Simulation summary

Compound & Space group & Theory & Remark & Result \\
\hline
Cr5 Li4 O16 Sn3 & Cm & PBE+U & another spin order may be lower & net moment per formula unit 14.0 μB \\
B2 C5 V2 W4 & P$\bar{6}$m2 & r2SCAN meta-GGA & - & magnetic moment 0.00 μB per formula unit \\
Fe1 Sc1 Zr2 & Immm & r2SCAN meta-GGA & - & total spin moment 0.00 μB per formula unit \\
Ag1 Bi2 Te4 Tl1 & R$\bar{3}$m & r2SCAN+rVV10 & - & net magnetic moment 0.00 μB/formula unit \\
Ni2PdGe2 & P4/nmm & r2SCAN meta-GGA & - & total magnetic moment 0.00 μB/formula unit \\
rutile GeO$_2$ & P4$_2$/mnm & r2SCAN+rVV10 & - & magnetic moment 0.00 μB per formula unit \\
Th3Rh2SnSb2 & P3m1 & r2SCAN meta-GGA & - & total magnetic moment per formula unit 0.00 μB \\
Co1 Hf1 Mo1 Zr1 & P4mm & r2SCAN+SOC & - & net magnetic moment per formula unit 0.46 μB \\